* WFr2Br6 (Fm-3m, #225): r²SCAN cell volume (36 atoms) 1302 Å³
* GeSi5C5Sn (Cm, #8): PET-MAD-S 1.6 (machine-learned potential) cell volume (24 atoms) 302.8 Å³, volume per atom 12.62 Å³
* Mg3BeS2Te2 (R3m, #160): MACE-MPA-0 (machine-learned potential) cell volume (hexagonal axes, Z = 3) 623.0 Å³, volume per atom 25.96 Å³
* Mg4SSe2Te (Fmm2, #42): DFT-LDA cell volume (32 atoms) 847.9 Å³
* SnAu4Ag (C2/m, #12): r²SCAN cell volume (12 atoms) 220.4 Å³
* europium(II) telluride (Fm-3m, #225): GGA-PBEsol cell volume (Z = 4) 258.8 Å³
* AuPt3 (Cmmm, #65): r²SCAN cell volume 126.3 Å³, number of atoms in the cell 8
* MoCuBa2Se6 (I4/m, #87): PET-OMat-S (machine-learned potential) cell volume (20 atoms) 533.4 Å³, volume per atom 26.67 Å³
* Ni2RuAl2Te (P4/nmm): r²SCAN cell volume (Z = 2) 195.6 Å³
* ZrC2N4 (Pbca, #61): r2SCAN+rVV10 cell volume (28 atoms) 263.8 Å³
* Ti2Au5As2 (Cmcm): r2SCAN+rVV10 cell volume 2500 Å³, number of formula units Z 16, volume per atom 17.36 Å³
* magnesium tin nitride (P3m1, #156): DFT-LDA cell volume 54.72 Å³, number of formula units Z 1
* calcia (I-43m, #217): r²SCAN cell volume 357.3 Å³, number of atoms in the cell 16
* CaAgAl4 (F-43m): revTPSS cell volume (Z = 4) 465.0 Å³
* YSc2InN (P4/mmm): GGA-PBEsol cell volume 93.63 Å³, number of formula units Z 1, volume per atom 18.73 Å³
* GaIn2La6Ge (F222, #22): HSE12 cell volume 1214 Å³, number of formula units Z 4